crystal  symmetry  functional  result
trigonal Fe$_2$Al$_2$Mo$_2$O$_{13}$  #149  r2SCAN  unit cell volume 227.4 Å³; number of formula units Z 1
trigonal Gd$_2$NCl$_2$  #164  r2SCAN+rVV10  volume of the conventional unit cell (Z = 1) 105.6 Å³
MgMo3S4  P-1  r2SCAN+rVV10  volume of the conventional unit cell (Z = 2) 280.2 Å³; volume per atom 17.51 Å³
orthorhombic Hf$_3$BN$_2$  #71  r2SCAN  volume of the unit cell (12 atoms) 147.1 Å³